Computed values

PET-OMat-S (machine-learned potential) gives InN4Sc2Y (#1) a volume of the conventional unit cell (Z = 2) of 203.8 Å³. r²SCAN+rVV10 gives La2NiSi (Pmc21) a unit cell volume of 190.6 Å³, a number of formula units Z of 2 and a volume per atom of 23.82 Å³. r²SCAN+D3(BJ) gives AgCaSb (#216) a volume of the conventional unit cell (Z = 4) of 306.9 Å³. r²SCAN+U gives CdCu2In2MnO6 (#6) a conventional cell volume (12 atoms) of 169.1 Å³. r²SCAN+rVV10 gives F6GeKLi (#149) a conventional cell volume of 126.0 Å³, a number of formula units Z of 1 and a volume per atom of 14.00 Å³. MACE-MPA-0 (machine-learned potential) predicts that Br6KMo (#166) (remark: doubtful: it relaxed to a cell whose proportions differ from the given one's by over 8%) has a unit cell volume (hexagonal axes) of 860.1 Å³, a number of formula units Z of 3 and a volume per atom of 35.84 Å³. PET-OMat-S+D3(BJ) (machine-learned potential) gives In5P2As3 (I-4m2) a cell volume V of 546.9 Å³ and a number of formula units Z of 2. r²SCAN gives HgPbSe2 (#26) a volume of the conventional unit cell of 268.3 Å³ and a number of formula units Z of 2. r²SCAN+D3(BJ) predicts that Bi8Te3SeS2 (Pm) has a conventional cell volume (14 atoms) of 448.9 Å³. optB88-vdW gives B4ScW2 (#71) a cell volume (Z = 2) of 140.9 Å³ and a volume per atom of 10.06 Å³. r²SCAN+rVV10 predicts that F4K3O2TiTl (#107) has a volume of the unit cell (22 atoms) of 357.3 Å³ and a volume per atom of 16.24 Å³. GGA-PBEsol gives Cs3K2AuSb2 (R-3m) a volume of the unit cell (hexagonal axes, Z = 3) of 954.7 Å³ and a volume per atom of 39.78 Å³. r²SCAN+rVV10 predicts that KPdRbTe2 (#44) has a unit-cell volume of 355.5 Å³, a number of atoms in the cell of 10 and a volume per atom of 35.55 Å³. r²SCAN gives NiPdSi4 (#123) a volume of the conventional unit cell (6 atoms) of 86.78 Å³ and a volume per atom of 14.46 Å³. GGA-PBEsol gives PbHgSeTe (R3m) a unit-cell volume (hexagonal axes) of 331.5 Å³, a number of atoms in the cell of 12 and a volume per atom of 27.63 Å³. r²SCAN predicts that La5SbSi2 (#140) has a cell volume of 967.0 Å³ and a number of formula units Z of 4. HSE gives AgCu4Sc (#216) a cell volume (Z = 4) of 344.6 Å³ and a volume per atom of 14.36 Å³. r²SCAN+rVV10 predicts that rocksalt CaO (#225) has a cell volume V (Z = 4) of 109.2 Å³. GGA-PBE gives CdMg3S8Zn4 (#6) a cell volume of 351.7 Å³, a number of formula units Z of 1 and a volume per atom of 21.98 Å³. GGA-PBEsol gives BCaPd6Zr (#99) a cell volume V of 138.8 Å³, a number of atoms in the cell of 9 and a volume per atom of 15.43 Å³. GGA-PBEsol gives AgCu2InSe4Ti (#111) a unit-cell volume of 219.4 Å³ and a number of atoms in the cell of 9. HSE predicts that IrPb (#194) has a cell volume V of 82.70 Å³ and a number of atoms in the cell of 4. r²SCAN+rVV10 gives WHf3S8 (P-6m2) a unit cell volume (12 atoms) of 253.4 Å³. GGA-PBEsol gives AgCuRh4 (#38) a conventional cell volume of 165.1 Å³, a number of formula units Z of 2 and a volume per atom of 13.75 Å³. r²SCAN predicts that Co2MgSc2 (#83) has a unit cell volume of 173.7 Å³ and a number of atoms in the cell of 10. MACE-MPA-0+D3(BJ) (machine-learned potential) predicts that AgNbO7Se2 (#63) has a cell volume (Z = 4) of 630.1 Å³ and a volume per atom of 14.32 Å³. PET-OMat-S (machine-learned potential) predicts that Ge2NbTiY2 (#115) has a volume of the unit cell (Z = 1) of 127.3 Å³. r²SCAN predicts that Ta4Mo3 (I4mm) has a cell volume V of 237.0 Å³ and a number of formula units Z of 2. MACE-MPA-0 (machine-learned potential) gives Au2Ti (#139) a unit cell volume (Z = 2) of 103.3 Å³ and a volume per atom of 17.22 Å³. MACE-MPA-0 (machine-learned potential) predicts that GeHfO8Si2 (#156) has a volume of the unit cell of 254.7 Å³ and a number of formula units Z of 1. revPBE predicts that CaCuPt4 (#65) has a cell volume V (Z = 2) of 218.5 Å³. r²SCAN gives FeIrMn4 (#123) a unit cell volume of 80.82 Å³, a number of formula units Z of 1 and a volume per atom of 13.47 Å³.